Computed values

Crystal & Space group & Functional & Result \\
\hline
triclinic CoMn$_{2}$N$_{4}$Ru & P1, triclinic & r²SCAN & elastic constant (C45) 0.3 GPa; elastic constant (C46) 11.3 GPa; elastic constant (C56) -0.5 GPa \\
orthorhombic IrMo$_{3}$Ti$_{4}$ & Pmmm, orthorhombic & DFT-LDA & density of states within about 0.2 eV of the Fermi level 1.132 states/eV per atom \\
monoclinic Co$_{2}$Ni & C2/m, monoclinic & r²SCAN & elastic constant (C44) 70.5 GPa; elastic constant (C55) 120 GPa; elastic constant (C66) 78.8 GPa; elastic constant (C15) -29.0 GPa; elastic constant (C25) 16.9 GPa; elastic constant (C35) 0.4 GPa \\
rhombohedral Bi$_{2}$Pb$_{4}$Te$_{7}$ & R-3m, rhombohedral & r2SCAN+rVV10 & mean Bader charge (Pb) 0.76 e; mean Bader charge (Bi) 0.79 e; mean Bader charge (Te) -0.66 e \\